{"compound": "selenium disulfide", "space_group": "P1, no. 1", "system": "valence-band holes", "method": "r2SCAN + spin-orbit coupling", "maximum power factor per unit relaxation time (PF/τ) at 300 K [×10¹⁰ W/(m K² s)]": 11, "maximum power factor per unit relaxation time (PF/τ) at 600 K [×10¹⁰ W/(m K² s)]": 25, "maximum power factor per unit relaxation time (PF/τ) at 900 K [×10¹⁰ W/(m K² s)]": 39}
{"compound": "Y₂Ag₂Te₃Se", "space_group": "Cm, no. 8", "system": "valence-band holes", "method": "r2SCAN + spin-orbit coupling", "remark": "The undoped crystal's own electrons and holes change the coefficient by 10 μV/K or more up to 10¹⁸ per cm³ at 900 K, and the second set's often at heavier doping and lower temperature too. Those values hang on the gap, and on giving electrons and holes the same relaxation time. r2SCAN usually makes a gap too narrow. HSE06 gives these bands a gap of 1.23 eV", "maximum power factor per unit relaxation time (PF/τ) at 300 K [×10¹⁰ W/(m K² s)]": 5.0, "maximum power factor per unit relaxation time (PF/τ) at 600 K [×10¹⁰ W/(m K² s)]": 18, "maximum power factor per unit relaxation time (PF/τ) at 900 K [×10¹⁰ W/(m K² s)]": 34}